Simulation summary

crystal; space group; case; theory; calculated band gap [eV]
C7H9N; Fdd2; pressurized to 1.5 GPa; PBEsol+D3; 3.72
PtZn2In; I-4m2; -; HSEsol+SOC; 0.00
PdAg6; R-3m; -; OFR2; 0.00
Ag2Zn2In2TeSe5; P1; -; HISS; 1.39
Mn4Co2SnSi; P-4m2; (1,1) superlattice; DFT (r2SCAN); 0.00
Sr3As4; Fdd2; -; evGW0; 1.42
BaMgZnO3; Cmcm; -; DFT (r2SCAN); 2.97
Ti2SiGeO8; I-4m2; -; B3PW91; 4.61
K4Ac3PuO8; R-3m; -; r²SCAN+U; 1.56
MgPb2SnS4; P2/m; -; HISS; 0.19
Mg2Zn2S3Te; Amm2; -3.6% strain along the [010] axis, no transverse cell relaxation; PBE0+SOC; 2.70
α-NaAlH4; -; -; hybrid DFT (HSE06); 5.81
ordered GeS0.5Se1.5; P-1; -; r²SCAN+rVV10; 0.00
(11-20)-oriented KZnSb surface; P-6m2; 4.5 Å thick film; hybrid DFT (HSE06); 1.47
Th2AlSi2; Immm; -; DFT (r2SCAN); 0.00